DFT results

According to r2SCAN+rVV10, Tl3Ca2PaSe6 in C2/m has a Bader partial charge averaged over Tl sites of 0.57 e, a Bader partial charge averaged over Ca sites of 1.49 e, a Bader partial charge averaged over Pa sites of 2.15 e and a Bader partial charge averaged over Se sites of -1.14 e.
At the DFT (r2SCAN) level, ScHfSn4 in Amm2 shows a Bader partial charge averaged over Sc sites of 1.43 e, a Bader partial charge averaged over Hf sites of 1.28 e and a Bader partial charge averaged over Sn sites of -0.68 e.
At the DFT (r2SCAN) level, SrPd2O4 in I4_1/a shows a Bader partial charge averaged over Sr sites of 1.65 e, a Bader partial charge averaged over Pd sites of 1.13 e and a Bader partial charge averaged over O sites of -0.98 e.
According to DFT (r2SCAN), Mg2Ni5Si4 in Fmmm has a Bader partial charge averaged over Mg sites of 1.65 e, a Bader partial charge averaged over Ni sites of -0.69 e and a Bader partial charge averaged over Si sites of 0.04 e.
According to r2SCAN+rVV10, C8H7BrO3 in C2/c has a Bader partial charge averaged over C sites of 0.32 e, a Bader partial charge averaged over H sites of 0.16 e, a Bader partial charge averaged over O sites of -1.20 e and a Bader partial charge averaged over Br sites of -0.07 e.
According to DFT (r2SCAN), TaFeZn in R-3m has a Bader partial charge averaged over Ta sites of 0.74 e, a Bader partial charge averaged over Fe sites of -0.38 e and a Bader partial charge averaged over Zn sites of -0.36 e.
At the DFT (r2SCAN) level, KNbS2 in P63/mmc shows a Bader partial charge averaged over K sites of 0.77 e, a Bader partial charge averaged over Nb sites of 1.55 e and a Bader partial charge averaged over S sites of -1.16 e.
According to DFT (r2SCAN), Mg2IrGa3 in R-3m has a Bader partial charge averaged over Mg sites of 1.60 e, a Bader partial charge averaged over Ir sites of -1.89 e and a Bader partial charge averaged over Ga sites of -0.44 e.
At the DFT (r2SCAN) level, TaPtCu in P-6m2 shows a Bader partial charge averaged over Ta sites of 1.33 e, a Bader partial charge averaged over Pt sites of -1.19 e and a Bader partial charge averaged over Cu sites of -0.14 e.
According to DFT (r2SCAN), RbGeIO6 in P312 has a Bader partial charge averaged over Rb sites of 0.91 e, a Bader partial charge averaged over Ge sites of 2.53 e, a Bader partial charge averaged over I sites of 3.60 e and a Bader partial charge averaged over O sites of -1.17 e.
At the DFT (r2SCAN) level, HfZrNiSi2 in C2/m shows a Bader partial charge averaged over Hf sites of 1.53 e, a Bader partial charge averaged over Zr sites of 1.38 e, a Bader partial charge averaged over Ni sites of -0.85 e and a Bader partial charge averaged over Si sites of -1.03 e.
At the r2SCAN+rVV10 level, BaInGe2Se6 in C2/c shows a Bader partial charge averaged over Ba sites of 1.49 e, a Bader partial charge averaged over In sites of 1.18 e, a Bader partial charge averaged over Ge sites of 0.92 e and a Bader partial charge averaged over Se sites of -0.75 e.
At the DFT (r2SCAN) level, TmFe6Ga6 in Immm shows a Bader partial charge averaged over Tm sites of 1.55 e, a Bader partial charge averaged over Fe sites of -0.09 e and a Bader partial charge averaged over Ga sites of -0.16 e.
At the DFT (r2SCAN) level, CrPt5 in P-62m shows a Bader partial charge averaged over Cr sites of 1.19 e and a Bader partial charge averaged over Pt sites of -0.24 e.
According to r2SCAN+rVV10, YbSc2Bi in Cmcm has a Bader partial charge averaged over Yb sites of 1.26 e, a Bader partial charge averaged over Sc sites of 0.61 e and a Bader partial charge averaged over Bi sites of -2.00 e.
According to DFT (r2SCAN), Eu2MgH6 in P-3m1 has a Bader partial charge averaged over Eu sites of 1.41 e, a Bader partial charge averaged over Mg sites of 1.65 e and a Bader partial charge averaged over H sites of -0.74 e.